Computed values

- YZr3N4 [Pm-3m]: r2SCAN meta-GGA colour parameter L* 95, a* -17, colour coordinate b* 65, C*ab 67
- Cd4TeSeS2 [I-42m], Se vacancy: r2SCAN+rVV10 with HSE06 band edges (remark: further charges may be stable) ZPL of the conduction-band-to-defect transition (initial charge state +1) 1.01 eV, dFC (electron capture, initial charge state +1) 0.68 eV, mean phonon energy Eph for capture of an electron by the +1 charge state 15 meV, lower bound to the Huang-Rhys S factor for electron capture at a centre in charge state +1 44.7, classical barrier for nonradiative electron capture in the +1 charge state 0.04 eV
- Pd14AgAl [Amm2]: r2SCAN meta-GGA ρ × λ (worst axis) 16.2 ×10⁻¹⁶ Ω m², spin polarization of the current 11 %
- diamond cubic silicon, (P_Si–Au_Si) defect complex: r2SCAN meta-GGA (remark: at or just beyond a band edge in HSE06) double donor level (2+/+) above Ev -0.17 eV, double acceptor level (−/2−) above Ev 0.99 eV
- hcp aluminum, As_Al, 1 in every 36 substituted: r2SCAN meta-GGA lattice constant a 2.828 Å, lattice constant c 4.632 Å, mean distance between the dopant and its 12 nearest neighbours 2.849 Å, relative change in mean atomic volume 0.410 %
- BaZn(BO3)F [P-6], O on F's site: r2SCAN with HSE06 band edges acceptor level (0/−) above Ev 1.90 eV, acceptor level (0/−) below Ec 3.57 eV
- Ba2NF [P-3m1]: r2SCAN meta-GGA energy separation between the two highest valence bands 0.01 eV
- amorphous As18P9Se52Te21: r2SCAN+rVV10 (remark: a learned potential made the glass) constant-volume specific heat (harmonic approximation, 500 K) 0.291 J g⁻¹ K⁻¹, constant-volume specific heat (harmonic approximation, 600 K) 0.292 J g⁻¹ K⁻¹
- rubidium tetraperoxotantalate (Rb3Ta(O2)4) [I-42m]: r2SCAN+rVV10 magnetic moment 0.00 μ_B/atom
- Si0.8125Ge0.1875/Si0.625Ge0.375 on Si(001): HSE06 with spin–orbit coupling conduction band offset Ec(Si0.625Ge0.375) − Ec(Si0.8125Ge0.1875) 0.070 eV, valence band offset Ev(Si0.8125Ge0.1875) − Ev(Si0.625Ge0.375) -0.194 eV, calculated bandgap of Si0.8125Ge0.1875 0.980 eV, calculated bandgap of Si0.625Ge0.375 0.856 eV
- Zr3ScS4 [Pm-3m]: AM05 (remark: doubtful: it includes the strain energy of another functional's geometry) enthalpy of formation -1.54 eV atom⁻¹
- C7H8ClN3O4 [Cc]: r2SCAN+rVV10 convex hull distance ΔE_hull 340 meV atom⁻¹, atomization energy per atom 4.67 eV atom⁻¹, density ρ 1.70 g/cm3